{"compound": "magnesium vanadium oxide (MgV₄O₉)", "space_group": "P4/n", "method": "r2SCAN+U", "volume of the unit cell [Å³]": 321.4, "number of atoms in the cell": 28}